Computed values

LaGa3Al (I4mm); r²SCAN; cell volume V: 207.2 Å³; number of atoms in the cell: 10
Ti6CON (P42nm); MACE-MPA-0 (machine-learned potential); cell volume V: 226.2 Å³; number of formula units Z: 2
V2NiPt2Pd (#25); HSE; cell volume V (Z = 1): 80.54 Å³; volume per atom: 13.42 Å³
InGaSeTe (#46); r²SCAN; cell volume V: 457.6 Å³; number of atoms in the cell: 16
CuHg2BSe4 (#82); mBEEF; cell volume V: 359.4 Å³; number of formula units Z: 2; volume per atom: 22.46 Å³
cubic strontium nickel tungstate; PET-OMat-S (machine-learned potential); cell volume V: 512.9 Å³; number of atoms in the cell: 40; volume per atom: 12.82 Å³
BaCaPt2O6 (#38); HSE; cell volume V (20 atoms): 249.5 Å³
Zr2InN (R-3m); PET-OMAD-S (machine-learned potential); cell volume V (hexagonal axes, Z = 3): 204.8 Å³
Au2SiSb (#166); HSE; cell volume V (hexagonal axes, 12 atoms): 240.9 Å³
Pb3O2(SeO4) (P21/m); r2SCAN+rVV10; cell volume V (20 atoms): 336.2 Å³
Rb3Sc3TiSe8 (R-3m); r2SCAN+rVV10; cell volume V (hexagonal axes, 45 atoms): 1255 Å³
cubic lanthanum gallium oxide; HSE; cell volume V: 58.11 Å³; number of formula units Z: 1; volume per atom: 11.62 Å³
4H-gold (#194); EAM (force field); cell volume V (4 atoms): 68.03 Å³
beryllium monosulfide (#136); r²SCAN; cell volume V: 121.2 Å³; number of atoms in the cell: 8
Ga2IClBr4 (#1); PET-OMat-S+D3(BJ) (machine-learned potential); cell volume V: 230.4 Å³; number of formula units Z: 1
lithium metaarsenite (#13); r²SCAN; cell volume V: 211.7 Å³; number of formula units Z: 4; volume per atom: 13.23 Å³
melilite-type Sr2ZnGe2OS6; r²SCAN; cell volume V: 553.5 Å³; number of atoms in the cell: 24
Sn9Si (#160); GGA-PBEsol; cell volume V (hexagonal axes): 998.8 Å³; number of atoms in the cell: 30
potassium tellurate(VI) (#139); HSE; cell volume V: 208.7 Å³; number of atoms in the cell: 14; volume per atom: 14.91 Å³
ZrGe2Si3N8 (#5); GGA-PBEsol; cell volume V: 307.0 Å³; number of formula units Z: 2
AuNi2IO6 (#146); GGA-PBEsol (remark: doubtful: the cells may be in different spin or electronic states, so their differences needn't come from the stated change); cell volume V (hexagonal axes): 332.9 Å³; number of atoms in the cell: 30
Mg3PtAu2 (#123); HISS; cell volume V: 101.5 Å³; number of atoms in the cell: 6; volume per atom: 16.92 Å³
AlSb (F-43m); LDA; cell volume V (Z = 4): 227.0 Å³; volume per atom: 28.38 Å³
Hf3C2P (#164); GGA-PBEsol; cell volume V: 83.30 Å³; number of formula units Z: 1; volume per atom: 13.88 Å³